Task: estimate the r2SCAN result for the hafnium manganese ruthenium oxide Hf₃Mn₂RuO [F4̄3m].
Answer: magnetic moment 0.00 μB/formula unit

Task: estimate the r2SCAN result for the manganese iron titanium oxide MnFeTi₂O₆ [P1].
Answer: magnetic moment 0.00 μB/formula unit

Task: estimate the PBEsol result for the cesium chromium thorium oxide Cs₂Cr₃ThO₁₂ [R32].
Answer: magnetic moment 0.00 μB/formula unit

Task: estimate the HSE06 result for Hg3TeS2 [Cc].
Answer: magnetic moment 0.00 μB/formula unit

Q: What does r2SCAN give for the manganese ruthenium oxide MnRu₂O₆ [P4₂/mnm]?
A: The magnetic moment is 0.00 μB/formula unit.

Task: estimate the PBEsol result for SrBaZrVO6 [F-43m] (remark: another spin order may be lower).
Answer: magnetic moment 1.00 μB/formula unit

Q: What does PBEsol give for the vanadium tantalum molybdenum oxide V₂TaMoO₈ [Cmmm] (remark: another spin order may be lower)?
A: The magnetic moment is 4.56 μB/formula unit.

Task: estimate the LDA result for the manganese sulfide MnS₂ [Pa3̄] (remark: other calculations of this phase find no net moment).
Answer: magnetic moment 1.00 μB/formula unit